Computed values

| compound | symmetry | case | method | formation energy [eV per atom] |
|---|---|---|---|---|
| Ag₂MgSe₄Te | #74 | 46% unlike-species pairs, Imma ordering | PET-OMAD-S (machine-learned potential) | -0.32 |